BiMg₂O₆Tl (R3, No. 146) was studied in DFT-HSE06, where its calculated E_gap equals 1.99 eV.

Within r2SCAN+rVV10 shifted to the HSE06 gap, C₁₆H₂₈Co₂N₂O₂₂P₄ (P1̄, No. 2) is found to have a threshold energy for direct absorption of 1 per micrometer of 4.07 eV, a calculated offset of the absorption onset above the band gap of 0.60 eV, a threshold energy for direct absorption of 10 per micrometer of 4.11 eV, an α_dir(589 nm) of 0.00 per μm and a limiting efficiency of a 0.5-micrometre-thick solar cell based on the direct absorption spectrum of 0.4 %.

IrLiPu (P4/nmm, No. 129) was studied in DFT-r2SCAN, where its average atomic basin volume of lithium from Bader analysis equals 3.6 Å3, its average atomic basin volume of plutonium from Bader analysis equals 21.7 Å3 and its average atomic basin volume of iridium from Bader analysis equals 32.0 Å3.

glassy In₂O₃-SnO₂-Al₂O₃ (molar ratio 60.2:30.5:9.3) was studied in r2SCAN+rVV10 (remark: a learned potential made the glass; this method failed its lab check; its conductivities tend to be low), where its Allen–Feldman (AF) thermal conductivity at T = 300 K equals 0.777 W m⁻¹ K⁻¹ and its thermal diffusivity κ/(ρc) at 300 K equals 0.315 mm²/s.

CoCuGe₂Pd₂ (C2/m, No. 12) was studied in DFT-r2SCAN, where its shear modulus μ equals 48 GPa and its modulus of elasticity in tension equals 131 GPa.

Al₄InSb₅ (Imm2, No. 44) was studied in DFT-HSE06, where its calculated minimum vertical band gap equals 1.699 eV.

Within MVS, a (110)-oriented surface of AgPdSr₂ (P4/mmm, No. 123) (7.9 Å thin film) is found to have a calculated E_gap of 0.00 eV.

Within r2SCAN+rVV10, tetragonal CuAl₂(101) deposited on α-SrTa₂O₆(101) (remark: this method failed a lab check: work of separation) is found to have a work of separation W_sep of 0.97 J m-2.

Within DFT-HSE06, Pd_Zn in ZnO (zinc monoxide) is found to have a (1+/0) level relative to the valence band maximum of 1.21 eV, a (1+/0) level's depth below the conduction band minimum of 1.31 eV, a (0/1-) level relative to the valence band maximum of 2.45 eV and a (0/1-) level's depth below the conduction band minimum of 0.08 eV.

Cl₆IPu (C2/m, No. 12) was studied in r2SCAN+rVV10 shifted to the HSE06 gap, where its refractive index in the long-wavelength limit equals 2.23, its ε_inf equals 4.97, its index of refraction at 589 nm equals 2.38, its long-wavelength birefringence equals 0.184, its refractive-index anisotropy at 589 nm equals 0.755 and its threshold energy for direct absorption of 1 per micrometer equals 0.88 eV.

SrY3V4O16 (P-4m2) was studied in DFT-r2SCAN, where its relative change in magnetic moment per unit volumetric strain, (dM/M)/(dV/V) equals 0.40 and its hydrostatic bulk modulus equals 119 GPa.

Within r2SCAN+U, BiFeIn2O6 (R3) (at 300 K) is found to have a median MFP of heat-carrying phonons of 62 nm, a median v_g (heat carriers) of 2.6 km s⁻¹ and a median τ of heat-carrying phonons of 17 ps.

Within rev-vdW-DF2, NbSe₃Te₅Ti₃ (P3m1, No. 156) is found to have a formation energy per atom of -0.72 eV per atom.

Within DFT-HSE06, the (Li_Zn + Fᵢ) complex in InGaZnO₄ (indium gallium zinc oxide) (P2/m, No. 10) (ordered arrangement of the alloy atoms) (remark: Li_Zn–F_i(0) can rearrange into a lower defect; Li_Zn–F_i can rearrange into a lower defect) is found to have a (1+/0) level relative to the valence band maximum of 0.25 eV, a (1+/0) level's depth below the conduction band minimum of 2.73 eV, a (0/1-) level relative to the valence band maximum of 0.94 eV and a (0/1-) level's depth below the conduction band minimum of 2.04 eV.

C₁₂H₁₈Mn₃N₄O₁₈ (P1̄, No. 2) was studied in r2SCAN+U+rVV10, where its energy above the convex hull equals 115 meV/atom and its D_calc equals 2.22 g/cm^3.

LiNbRuSn (F4̄3m, No. 216) was studied in DFT-r2SCAN, where its 5p-projected electron count per Sn site in the occupied bands equals 3.0 and its normalized first moment of the occupied Sn 5p projected density of states about the VBM equals -3.16 eV.

Within r2SCAN with HSE06 band edges, Li on Sr's site in Sr6CaHf(BO3)6 (R-3) (remark: further charges may be stable) is found to have a ZPL (e⁻ capture at q = 0) of 4.81 eV, a structural relaxation energy after a defect of charge 0 captures an electron of 1.42 eV, an average phonon energy for electron capture in charge state 0 of 83 meV, a lower bound on the electron–phonon coupling strength (Huang–Rhys S) for electron capture at defect charge 0 of 17.1, a classical electron capture barrier ΔE_b (initial charge 0) of 2.03 eV and a free-to-bound emission peak (radiative electron capture, initial q = 0) of 3.39 eV.

Within DFT-r2SCAN, FeO₆PtSr (P312, No. 149) is found to have an energy above the convex hull of 51 meV/atom, an atomization energy per atom of 4.68 eV per atom, a D_calc of 6.05 g/cm^3 and a DFT+SOC formation energy of -1.455 eV per atom.

Within DFT-r2SCAN, DyS (Fm-3m) (remark: 4f levels left out) is found to have a calculated E_gap of 0.00 eV.

Ga_Ag in chalcopyrite silver gallium ditelluride was studied in DFT-HSE06 (remark: further charges may be stable), where its (2+/0) level relative to the valence band maximum equals 0.75 eV and its (2+/0) level's depth below the conduction band minimum equals 0.53 eV.

Al₃CaLaO₇ (Cmm2, No. 35) was studied in DFT-r2SCAN, where its m_e* (DOS) equals 0.53 mₑ, its conduction band effective density of states N_c at 300 K equals 9.8e+18 per cm³, its energy of the next conduction band above the lowest one equals 0.43 eV, its hole mass equals 4.2 mₑ, its hole density-of-states effective mass equals 6.6 mₑ and its effective valence band density of states (300 K) equals 4.2e+20 per cm³.

CS₂Sc₄ (Cmmm, No. 65) was studied in DFT-r2SCAN, where its C11 equals 138 GPa, its C12 equals 54.0 GPa, its C13 equals 61.6 GPa, its C22 equals 192 GPa, its C23 equals 31.8 GPa and its C33 equals 203 GPa.

Within r2SCAN+SOC, P substituting for Ge in Si7C5Ge2 (Imm2) (1 in 4) is found to have a density of electronic states g(E) within roughly 0.4 eV on either side of the Fermi level of 0.091 states/eV per atom.

AlCuZr (Imma, No. 74) was studied in DFT-r2SCAN, where its zirconium electric field gradient (V_zz) equals -0.39 ×10²¹ V/m², its EFG asymmetry parameter η at the Zr site equals 0.90, its absolute value of the nuclear quadrupole coupling constant of zirconium equals 1.65 MHz, its highest Zr NQR frequency equals 0.443 MHz, its copper electric field gradient (V_zz) equals 2.50 ×10²¹ V/m² and its EFG asymmetry parameter η at the Cu site equals 0.60.